r²SCAN gives CaMgRhGe2 in I-4m2 a formation enthalpy of -0.6 eV/atom.
r²SCAN predicts that Zr3Au4Sn4 in I-42m has a formation enthalpy of -0.5 eV/atom.
r²SCAN gives Ti2NbC2 (131) in C2/c (Ti2NbC2-terminated, with Ti2NbC2 beneath) a work function of 3.9 eV.
rev-vdW-DF2 predicts that corrosive sublimate (HgCl2) in Pnma has a formation enthalpy of -0.7 eV/atom. Experimentally, it has a formation enthalpy of -224.3 kJ/mol (orthorhombic).